Computed values

Gd3Cu4P4O2 [I4/mmm, tetragonal] | Boltzmann equation in r2SCAN+U (remark: without scattering by electrons or spins; metallic, and in good metals electrons carry most of the heat; the lattice part leaves out scattering by electrons, so may be too high) | ratio of maximum to minimum directional lattice thermal conductivity at 300 K from the Boltzmann transport equation with r2SCAN+U: 4.64 | lattice thermal conductivity along the least conductive direction at 300 K (BTE, r2SCAN+U): 1.39 W/mK | κ_l,avg at T = 300 K from r²SCAN+U: 4.77 W/mK